monoclinic As3 Ge1 In1 Zn1 in Cm, holes by HSE06 + spin-orbit coupling → max. power factor/τ (T = 300 K) 5.8 ×10¹⁰ W/(m K² s), max. power factor/τ (T = 600 K) 20 ×10¹⁰ W/(m K² s), max. power factor/τ (T = 900 K) 41 ×10¹⁰ W/(m K² s)
monoclinic O8 P2 Ra1 Si1 in C2/m by DFT-r2SCAN → ΔEf -2.81 eV/atom
monoclinic Am2 F8 K1 in C2/m by DFT-r2SCAN → density of electronic states at εF 0.78 per eV per atom
triclinic Fe1 Mg1 O14 P4 V1 in P1 by r²SCAN+U and HSE06 (remark: signs depend on the cell's orientation) → piezoelectric modulus e21 -0.17 C/m2, piezoelectric modulus e22 -0.36 C/m2, piezoelectric modulus e23 -0.30 C/m2, piezoelectric modulus e24 0.02 C/m2, piezoelectric modulus e25 0.00 C/m2, piezoelectric modulus e26 -0.05 C/m2
orthorhombic Ni3B (trinickel boride) in Pnma by PBE0 → ΔEf -0.15 eV/atom; vs measured: formation enthalpy = -88.9 kJ/mol (orthorhombic, 298 K)
triclinic C34H26F2N10O4Pd in P-1 by r²SCAN+rVV10 → hole effective mass along a direction 9° from [110] 1.9 mₑ, hole effective mass along a direction 20° from [1−10] 4.5 mₑ, mh* (15° from c*) 12 mₑ
monoclinic C10 O10 Re2 in C2/c by rVV10 (remark: doubtful) → hole conductivity effective mass (directional harmonic mean) 3.872 mₑ
KLuTe2 in R-3m by DFT-PBEsol → lowest optical phonon frequency at Γ (imaginary shown as negative) 87.08 cm^-1
monoclinic Pd1 Se6 Ti2 in C2/m by r²SCAN+rVV10 → L* (CIELAB colour) 67, CIE 1976 a* coordinate 0.00, CIE b* -2, CIELAB chroma C* 2
trigonal Ba1 O6 Pd1 Te1 in P312 by DFT-r2SCAN → Pugh's ductility index (B/G) 2.43, longitudinal wave speed cL 5.25 km/s, sound velocity vT (shear mode) 2.71 km/s, average sound velocity 3.03 km/s, Debye temperature θD 363 K, minimum lattice thermal conductivity 0.96 W m⁻¹ K⁻¹
tetragonal B1 Li1 Se2 in I-42d, temperature: 300, grain: 20 by r²SCAN+rVV10 → maximum directional lattice thermal conductivity at 300 K from the Boltzmann transport equation with r2SCAN 11.32 W m⁻¹ K⁻¹, isotropic average of the lattice thermal conductivity tensor at 300 K without isotopic disorder (phonon Boltzmann equation, r2SCAN meta-GGA) 11.00 W m⁻¹ K⁻¹, fractional four-phonon contribution to the inverse lifetime of heat-carrying phonons at 300 K from Boltzmann transport theory at the r2SCAN level 7.0 %, κ-weighted median phonon MFP (r2SCAN, BTE, 300 K) 68.7 nm, κL along a at 300 K (BTE, r2SCAN) 10.09 W m⁻¹ K⁻¹, κL along b at 300 K (r2SCAN, phonon BTE) 10.09 W m⁻¹ K⁻¹
monoclinic Ga1 Pd8 Si2 in C2/m by DFT-r2SCAN → L* (CIELAB colour) 79, CIE 1976 a* coordinate 0.00, CIE b* 3, CIELAB chroma C* 3
monoclinic Ba1 Br2 O6 in C2/c, neutral oxygen vacancy (site 1 of 3), 36-site supercell, all Δμ = 0 relative to the elemental phases by r²SCAN+D4 (remark: doubtful: it includes the strain energy of another functional's geometry) → formation energy 0.81 eV
monoclinic Ba5 Bi5 Sb2 in C2/m by r²SCAN+rVV10 → density of electronic states at εF 0.28 per eV per atom
V6Ge2B in P-62m by DFT-r2SCAN (remark: metallic, and in good metals electrons carry most of the heat) → Pugh's ductility index (B/G) 1.56, longitudinal wave speed cL 6.89 km/s, sound velocity vT (shear mode) 4.05 km/s, average sound velocity 4.49 km/s, Debye temperature θD 573 K, minimum lattice thermal conductivity 1.5 W m⁻¹ K⁻¹
monoclinic Ga2 Na2 Se1 Te3 in C2 by r²SCAN+rVV10 → nearest-neighbour bond length d(Ga–Se) 2.41 Å, nearest-neighbour bond length d(Ga–Te) 2.61 Å, nearest-neighbour bond length d(Na–Se) 2.87 Å